## orthorhombic LuPtSi in #62
r²SCAN results
colour CIELAB (L*): 72
colour CIELAB (a*): -2
colour CIELAB (b*): 4
colour CIELAB (C*): 5

## monoclinic Pd5B2 in #15
r²SCAN results
colour CIELAB (L*): 80
colour CIELAB (a*): -1
colour CIELAB (b*): 6
colour CIELAB (C*): 6

## orthorhombic LiAu5 in #65
r²SCAN results
colour CIELAB (L*): 86
colour CIELAB (a*): 4
colour CIELAB (b*): 20
colour CIELAB (C*): 20

## YbPd2Si2 in I4/mmm
r²SCAN results
colour CIELAB (L*): 81
colour CIELAB (a*): 3
colour CIELAB (b*): 14
colour CIELAB (C*): 15

## orthorhombic Ca3RhZn in #59
r²SCAN results
colour CIELAB (L*): 78
colour CIELAB (a*): 1
colour CIELAB (b*): 1
colour CIELAB (C*): 1

## La2Ni3IrGe4 in P4mm
r²SCAN results
colour CIELAB (L*): 75
colour CIELAB (a*): 0.00
colour CIELAB (b*): 11
colour CIELAB (C*): 11

## tetragonal Ti2AuSn in #123
r²SCAN results
colour CIELAB (L*): 75
colour CIELAB (a*): 0.00
colour CIELAB (b*): 4
colour CIELAB (C*): 4

## YPd6Zn6 in Immm
r²SCAN results
colour CIELAB (L*): 80
colour CIELAB (a*): 4
colour CIELAB (b*): 3
colour CIELAB (C*): 5

## Pd3Au2Ga8 in Cmmm
r²SCAN results
colour CIELAB (L*): 84
colour CIELAB (a*): 1
colour CIELAB (b*): -1
colour CIELAB (C*): 2

## rhombohedral Zr3NbC4 in #166
r²SCAN results
colour CIELAB (L*): 70
colour CIELAB (a*): 0.00
colour CIELAB (b*): 0.00
colour CIELAB (C*): 0.00

## orthorhombic ScMoAl in #38
r²SCAN results
colour CIELAB (L*): 80
colour CIELAB (a*): 0.00
colour CIELAB (b*): 0.00
colour CIELAB (C*): 1

## filled skutterudite BaIr4As12
r²SCAN results
colour CIELAB (L*): 71
colour CIELAB (a*): -4
colour CIELAB (b*): -6
colour CIELAB (C*): 7

## monoclinic Zr2AuGa2 in #12
r²SCAN results
colour CIELAB (L*): 74
colour CIELAB (a*): 2
colour CIELAB (b*): 3
colour CIELAB (C*): 4

## tetragonal Sc3Ni2Rh in #123
r²SCAN results
colour CIELAB (L*): 67
colour CIELAB (a*): 10
colour CIELAB (b*): 4
colour CIELAB (C*): 11

## CuAg4Ga7 in P-3m1
r²SCAN results
colour CIELAB (L*): 92
colour CIELAB (a*): 0.00
colour CIELAB (b*): 0.00
colour CIELAB (C*): 0.00

## tetragonal VH2 in #139
r²SCAN results
colour CIELAB (L*): 77
colour CIELAB (a*): -2
colour CIELAB (b*): 6
colour CIELAB (C*): 6

## rhombohedral LaMgPt4Ga2 in #166
r²SCAN results
colour CIELAB (L*): 84
colour CIELAB (a*): 0.00
colour CIELAB (b*): 11
colour CIELAB (C*): 11

## Ti2NbBi in P4/mmm
r²SCAN results
colour CIELAB (L*): 81
colour CIELAB (a*): -1
colour CIELAB (b*): 5
colour CIELAB (C*): 5

## orthorhombic Sr2Cu3Ga5 in #72
r²SCAN results
colour CIELAB (L*): 86
colour CIELAB (a*): -4
colour CIELAB (b*): 12
colour CIELAB (C*): 12

## hexagonal CaPd2Sn in #194
r²SCAN results
colour CIELAB (L*): 76
colour CIELAB (a*): -1
colour CIELAB (b*): 15
colour CIELAB (C*): 15

## rhombohedral Li4RhH6 in #167
r²SCAN results
colour CIELAB (L*): 65
colour CIELAB (a*): 46
colour CIELAB (b*): 69
colour CIELAB (C*): 83

## hexagonal Sc3AlN2 in #194
r²SCAN results
colour CIELAB (L*): 72
colour CIELAB (a*): 5
colour CIELAB (b*): 12
colour CIELAB (C*): 13

## monoclinic Ge5Te6 in #12
r2SCAN+rVV10 results
colour CIELAB (L*): 85
colour CIELAB (a*): 0.00
colour CIELAB (b*): -1
colour CIELAB (C*): 1

## tetragonal YPd5S in #123
r²SCAN results
colour CIELAB (L*): 76
colour CIELAB (a*): 2
colour CIELAB (b*): 5
colour CIELAB (C*): 6

## SrCaCu4Ge2 in P-6m2
r²SCAN results
colour CIELAB (L*): 75
colour CIELAB (a*): 6
colour CIELAB (b*): 8
colour CIELAB (C*): 10

## tetragonal Zr3Rh5Si2 in #127
r²SCAN results
colour CIELAB (L*): 76
colour CIELAB (a*): -2
colour CIELAB (b*): 0.00
colour CIELAB (C*): 2

## monoclinic Au2InGa2 in #11
r²SCAN results
colour CIELAB (L*): 89
colour CIELAB (a*): -1
colour CIELAB (b*): 0.00
colour CIELAB (C*): 1

## hexagonal ZrPdAl in #189
r²SCAN results
colour CIELAB (L*): 81
colour CIELAB (a*): -2
colour CIELAB (b*): 4
colour CIELAB (C*): 4

## orthorhombic Hf2ZrCoCu2Al3 in #38
r²SCAN results
colour CIELAB (L*): 76
colour CIELAB (a*): 1
colour CIELAB (b*): 1
colour CIELAB (C*): 1

## orthorhombic Ho6Ni2Sn in #71
r²SCAN results
colour CIELAB (L*): 77
colour CIELAB (a*): 2
colour CIELAB (b*): 3
colour CIELAB (C*): 3

## monoclinic Pd2Ag2Ga7 in #12
r²SCAN results
colour CIELAB (L*): 87
colour CIELAB (a*): 0.00
colour CIELAB (b*): 1
colour CIELAB (C*): 1

## TiRhPtCu in Pmmm
r²SCAN results
colour CIELAB (L*): 85
colour CIELAB (a*): -2
colour CIELAB (b*): -2
colour CIELAB (C*): 2